{"formula": "ordered Ba0.5Sr0.5WO4", "sg": "I-4m2", "xc": "DFT-r2SCAN", "elastic constant (C11) [GPa]": 115, "elastic constant (C12) [GPa]": 21.1, "elastic constant (C13) [GPa]": 36.3, "elastic constant (C33) [GPa]": 140, "elastic constant (C44) [GPa]": 17.8, "elastic constant (C66) [GPa]": 2.6}
{"formula": "K2Te", "sg": "Fm-3m", "case": "N on Te's site", "xc": "r2SCAN+rVV10 with HSE06 band edges", "unpaired electrons (charge +2)": 1, "unpaired electrons (charge 0)": 1, "unpaired electrons (charge -1)": 0.00}
{"formula": "GaInZnSe2STe", "sg": "P1", "xc": "DFT-r2SCAN", "theoretical band gap [eV]": 1.63}
{"formula": "AuCu5", "sg": "Cmmm", "xc": "DFT-r2SCAN", "net moment [μB per atom]": 0.00}
{"formula": "AlRuCoTi", "sg": "F-43m", "case": "holes in the valence band", "xc": "r2SCAN + spin-orbit coupling", "remark": "The undoped crystal's own electrons and holes change the coefficient by 10 μV/K or more up to 10¹⁹ per cm³ at 300 K, up to 10²⁰ at 600 K and up to 10²⁰ at 900 K, and the second set's often at heavier doping and lower temperature too. Those values hang on the gap, and on giving electrons and holes the same relaxation time. HSE06 gives these bands a gap of 0.80 eV", "highest power factor over relaxation time (300 K) [×10¹⁰ W/(m K² s)]": 10, "highest power factor over relaxation time (600 K) [×10¹⁰ W/(m K² s)]": 26, "highest power factor over relaxation time (900 K) [×10¹⁰ W/(m K² s)]": 48}
{"formula": "Ga3AsSe3", "sg": "Cm", "case": "holes in the valence band", "xc": "r2SCAN + spin-orbit coupling", "remark": "The undoped crystal's own electrons and holes change the coefficient by 10 μV/K or more up to 10¹⁸ per cm³ at 900 K, and the second set's often at heavier doping and lower temperature too. Those values hang on the gap, and on giving electrons and holes the same relaxation time. r2SCAN usually makes a gap too narrow. HSE06 gives these bands a gap of 1.31 eV", "Seebeck coefficient at 900 K (doping 1e+18 per cm³) [μV/K]": 287, "Seebeck coefficient at 900 K (doping 1e+19 per cm³) [μV/K]": 480, "Seebeck coefficient at 900 K (doping 1e+20 per cm³) [μV/K]": 288, "Seebeck coefficient at 900 K (doping 1e+21 per cm³) [μV/K]": 91}
{"formula": "LiCd2GaS4", "sg": "I-4", "xc": "DFT-PBEsol", "energy of formation [eV per atom]": -0.83}
{"formula": "Ga2MgTe3Se", "sg": "P1", "xc": "r2SCAN+rVV10", "volume [Å³ per atom]": 30.2}
{"formula": "Ca4SiN4", "sg": "P21/c", "case": "electrons in the conduction band", "xc": "r2SCAN + spin-orbit coupling", "highest power factor over relaxation time (300 K) [×10¹⁰ W/(m K² s)]": 2.9, "highest power factor over relaxation time (600 K) [×10¹⁰ W/(m K² s)]": 7.4, "highest power factor over relaxation time (900 K) [×10¹⁰ W/(m K² s)]": 11}
{"formula": "ZrTl2I4Cl2", "sg": "C2/m", "xc": "r2SCAN+rVV10", "electrons per atom (filled shells, Cl 3p)": 5.4, "band centre from the valence band top (filled shells, Cl 3p) [eV]": -2.65}
{"formula": "ScPtF6", "sg": "P-1", "xc": "r2SCAN and HSE06", "static permittivity": 6.8}
{"formula": "GaCo5Mn6", "sg": "Cmmm", "xc": "DFT-r2SCAN", "density [g/cm³]": 7.82, "energy above competing phases [meV/atom]": 26, "cohesive energy [eV/atom]": 4.01, "states at Fermi level [per eV per atom]": 0.39}
{"formula": "Na5Ge2", "sg": "R-3m", "xc": "DFT-HSE06", "density of states within about 0.2 eV of the Fermi level [states/eV per atom]": 0.232, "shear modulus (Hill average) [GPa]": 10.35, "Young's modulus (Hill average) [GPa]": 26.57, "elastic constant C11 [GPa]": 45.72, "elastic constant C12 [GPa]": 16.01, "elastic constant C13 [GPa]": 1.42}
{"formula": "Ti6Ru7Al16", "sg": "Fm-3m", "xc": "DFT-r2SCAN", "elastic constant (C11) [GPa]": 230, "elastic constant (C12) [GPa]": 114, "elastic constant (C44) [GPa]": 104}
{"formula": "K3AuO", "sg": "Pm-3m", "xc": "r2SCAN + spin-orbit coupling", "valence split off energy [eV]": 0.025, "valence spin splitting [meV]": 0.00, "valence spin splitting coefficient α [eV Å]": 0.00, "conduction spin splitting [meV]": 0.00, "conduction spin splitting coefficient α [eV Å]": 0.00}
{"formula": "Ti2P", "sg": "P-62m", "xc": "DFT-r2SCAN", "plasma energy [eV]": 2.3, "root mean square Fermi speed [×10⁶ m/s]": 0.20, "states of both spins at Fermi level [per eV per atom]": 0.70, "electron phonon coupling lambda": 0.67, "transport electron phonon coupling": 0.64, "phonon energy below which half of the transport coupling lies [meV]": 24}
{"formula": "Fe2ScSr3O9", "sg": "P-3m1", "xc": "DFT-HSE06", "density of states within about 0.4 eV of the Fermi level [states/eV per atom]": 0.109, "spin polarisation near the Fermi level [%]": 97.11, "largest spin moment on one atom [μB]": 3.264}
{"formula": "In2BaAs2", "sg": "P2/m", "xc": "DFT-r2SCAN", "volume [Å³ per atom]": 30.1}
{"formula": "Nb5Ba2O9", "sg": "P4/mmm", "xc": "DFT-r2SCAN", "absorption of a small sphere in water (400 to 700 nm) [μm²/μm³]": 20, "absorption of a small sphere in water (700 to 1350 nm) [μm²/μm³]": 9.6}
{"formula": "Ca4AsNSe", "sg": "I4mm", "xc": "DFT-r2SCAN", "rms displacement along one axis at 0 K (Ca) [Å]": 0.056, "rms displacement along one axis at 0 K (As) [Å]": 0.045, "rms displacement along one axis at 0 K (N) [Å]": 0.058, "rms displacement along one axis at 0 K (Se) [Å]": 0.047}
{"formula": "MnFeRhGe", "sg": "Pmn21", "xc": "DFT-r2SCAN", "bulk modulus [GPa]": 149}
{"formula": "Ga2Cu2ZrY", "sg": "P-6m2", "xc": "DFT-r2SCAN", "states at the Fermi level per eV per atom of its element (Y 4d)": 0.67, "states at the Fermi level per eV per atom of its element (Zr 4d)": 0.78, "states at the Fermi level per eV per atom of its element (Cu 3d)": 0.085, "states at the Fermi level per eV per atom of its element (Ga 4s)": 0.010, "states at the Fermi level per eV per atom of its element (Ga 4p)": 0.19}
{"formula": "GaN(0001) contacted by PtSb", "xc": "DFT-r2SCAN", "interface energy [J/m²]": 1.36}
{"formula": "Zn5Ca", "sg": "Cmcm", "xc": "DFT-r2SCAN", "absorption of a small sphere in water (400 to 700 nm) [μm²/μm³]": 12, "absorption of a small sphere in water (700 to 1350 nm) [μm²/μm³]": 5.2}